At the HISS level, the (110) face of Sc2In2GaN5 in C2/m (12.1 Å thin film) shows a calculated min. direct gap of 2.045 eV. At the r2SCAN+rVV10 level, SrPaCl6 in C2/m shows an E above hull of 57 meV per atom, an E_coh per atom of 4.56 eV atom⁻¹, a crystal density of 3.51 g/cm³ and a formation energy with SOC of -2.476 eV atom⁻¹.